Calculated properties

Pt2Si3 (P6_3/mmc), Na incorporated on the Si sublattice (Na(Si)) (6-fold site), 1 in 18 | DFT (r2SCAN) | ΔE_sub: -0.06 eV
LiNbO3-type TiNiO3, As incorporated on the O sublattice (As(O)), 1 in 24 | BEEF-vdW (remark: not the ground state; doubtful: it includes the strain energy of another functional's geometry) | ΔE_sub: 6.08 eV
Ti2Ni2Cu2InAl (P-4m2), Ta substituting for Ti (14-fold site), 1 in 8 | r²SCAN+SOC (remark: doubtful: it includes the strain energy of another functional's geometry) | ΔE_sub: 0.75 eV
Ta2Se (P4/nmm), Pt incorporated on the Ta sublattice (Pt(Ta)) (13-fold site), 1 in 16 | r²SCAN+D3(BJ) | ΔE_sub: 0.00 eV
CrCoCu2O4 (C2/m), F incorporated on the O sublattice (F(O)) (next to 3 Co and 1 Cu), 1 in 16 | optB88-vdW (remark: doubtful: it includes the strain energy of another functional's geometry) | ΔE_sub: 0.70 eV
D024 Pd3Ti, Bi incorporated on the Ti sublattice (Bi(Ti)) (site 2 of 2), 1 in 12 | vdW-DF3-opt2 (remark: doubtful: it includes the strain energy of another functional's geometry) | ΔE_sub: 2.07 eV
Mn2B (I4/mcm), Mo substituting for Mn, 1 in 16 | SevenNet-l3i5 (machine-learned potential) | ΔE_sub: 0.83 eV
VTiO4 (I4_1md), As incorporated on the O sublattice (As(O)) (next to 1 Ti and 2 V), 1 in 24 | DFT (r2SCAN) | ΔE_sub: 5.65 eV